DFT results

According to r²SCAN+U, LiNbO3-type FeScO3 has a heat capacity at constant volume (50 K) of 7.5 J/(mol K), a heat capacity at constant volume (100 K) of 31.0 J/(mol K), a heat capacity at constant volume (200 K) of 74.0 J/(mol K), a heat capacity at constant volume (298 K) of 95.5 J/(mol K), a heat capacity at constant volume (600 K) of 116.0 J/(mol K) and a heat capacity at constant volume (1000 K) of 121.5 J/(mol K). According to DFT (r2SCAN), orthorhombic BaPbSi2O6 (Cmcm) has a heat capacity at constant volume (50 K) of 49 J/(mol K), a heat capacity at constant volume (100 K) of 91 J/(mol K), a heat capacity at constant volume (200 K) of 145 J/(mol K), a heat capacity at constant volume (298 K) of 177 J/(mol K), a heat capacity at constant volume (600 K) of 222 J/(mol K) and a heat capacity at constant volume (1000 K) of 238 J/(mol K). According to DFT (r2SCAN), orthorhombic RbPd2F5 (Imma) has a heat capacity at constant volume (50 K) of 56.8 J/(mol K), a heat capacity at constant volume (100 K) of 104.0 J/(mol K), a heat capacity at constant volume (200 K) of 154.4 J/(mol K), a heat capacity at constant volume (298 K) of 175.2 J/(mol K), a heat capacity at constant volume (600 K) of 192.8 J/(mol K) and a heat capacity at constant volume (1000 K) of 196.8 J/(mol K). According to DFT (r2SCAN), orthorhombic TlCoUS3 (Cmcm) has a heat capacity at constant volume (50 K) of 55.2 J/(mol K), a heat capacity at constant volume (100 K) of 95.4 J/(mol K), a heat capacity at constant volume (200 K) of 130.2 J/(mol K), a heat capacity at constant volume (298 K) of 139.8 J/(mol K), a heat capacity at constant volume (600 K) of 147.0 J/(mol K) and a heat capacity at constant volume (1000 K) of 148.8 J/(mol K). At the DFT (r2SCAN) level, trigonal BaCaGa4O8 (P-31m) shows a heat capacity at constant volume (50 K) of 56 J/(mol K), a heat capacity at constant volume (100 K) of 132 J/(mol K), a heat capacity at constant volume (200 K) of 221 J/(mol K), a heat capacity at constant volume (298 K) of 270 J/(mol K), a heat capacity at constant volume (600 K) of 323 J/(mol K) and a heat capacity at constant volume (1000 K) of 339 J/(mol K). According to r²SCAN+rVV10, rhombohedral MgCd4Te5 (R3m) has a heat capacity at constant volume (50 K) of 125 J/(mol K), a heat capacity at constant volume (100 K) of 195 J/(mol K), a heat capacity at constant volume (200 K) of 233 J/(mol K), a heat capacity at constant volume (298 K) of 242 J/(mol K), a heat capacity at constant volume (600 K) of 247 J/(mol K) and a heat capacity at constant volume (1000 K) of 249 J/(mol K). According to r²SCAN+rVV10, orthorhombic TlAgTe (Pnma) has a heat capacity at constant volume (50 K) of 54.6 J/(mol K), a heat capacity at constant volume (100 K) of 68.1 J/(mol K), a heat capacity at constant volume (200 K) of 72.9 J/(mol K), a heat capacity at constant volume (298 K) of 74.1 J/(mol K), a heat capacity at constant volume (600 K) of 74.7 J/(mol K) and a heat capacity at constant volume (1000 K) of 74.7 J/(mol K). According to DFT (r2SCAN), tetragonal TiSn2O6 (P42/mnm) has a heat capacity at constant volume (50 K) of 17.1 J/(mol K), a heat capacity at constant volume (100 K) of 58.5 J/(mol K), a heat capacity at constant volume (200 K) of 127.8 J/(mol K), a heat capacity at constant volume (298 K) of 166.5 J/(mol K), a heat capacity at constant volume (600 K) of 206.1 J/(mol K) and a heat capacity at constant volume (1000 K) of 217.8 J/(mol K). According to r²SCAN+U, monoclinic Ba2Mn(PO4)2 (P21/c) has a heat capacity at constant volume (50 K) of 61 J/(mol K), a heat capacity at constant volume (100 K) of 122 J/(mol K), a heat capacity at constant volume (200 K) of 190 J/(mol K), a heat capacity at constant volume (298 K) of 230 J/(mol K), a heat capacity at constant volume (600 K) of 287 J/(mol K) and a heat capacity at constant volume (1000 K) of 309 J/(mol K). According to r²SCAN+U, orthorhombic CoTeO3 (Pnma) has a heat capacity at constant volume (50 K) of 17.0 J/(mol K), a heat capacity at constant volume (100 K) of 46.0 J/(mol K), a heat capacity at constant volume (200 K) of 82.5 J/(mol K), a heat capacity at constant volume (298 K) of 100.0 J/(mol K), a heat capacity at constant volume (600 K) of 117.0 J/(mol K) and a heat capacity at constant volume (1000 K) of 122.0 J/(mol K). According to DFT (r2SCAN), trigonal AlSiP (P3m1) has a heat capacity at constant volume (50 K) of 7.5 J/(mol K), a heat capacity at constant volume (100 K) of 23.7 J/(mol K), a heat capacity at constant volume (200 K) of 48.9 J/(mol K), a heat capacity at constant volume (298 K) of 60.6 J/(mol K), a heat capacity at constant volume (600 K) of 70.8 J/(mol K) and a heat capacity at constant volume (1000 K) of 73.2 J/(mol K). According to r²SCAN+U, monoclinic Fe2MoO4 (C2/m) has a heat capacity at constant volume (50 K) of 15.4 J/(mol K), a heat capacity at constant volume (100 K) of 51.1 J/(mol K), a heat capacity at constant volume (200 K) of 107.8 J/(mol K), a heat capacity at constant volume (298 K) of 135.8 J/(mol K), a heat capacity at constant volume (600 K) of 163.1 J/(mol K) and a heat capacity at constant volume (1000 K) of 170.1 J/(mol K).